First-principles data

C₈H₁₀N₄NiO₆ (#14) | r2SCAN+rVV10 | field gradient Vzz (Ni): -5.97 ×10²¹ V/m² | field gradient's asymmetry (Ni): 0.30 | quadrupole coupling size (Ni): 23.4 MHz | highest NQR line (Ni): 11.9 MHz
Bi₂TeSeCl₂ (#156) | r2SCAN+rVV10 | field gradient Vzz (Te): -2.03 ×10²¹ V/m² | field gradient's asymmetry (Te): 0.00 | field gradient Vzz (Se): -7.31 ×10²¹ V/m² | field gradient's asymmetry (Se): 0.00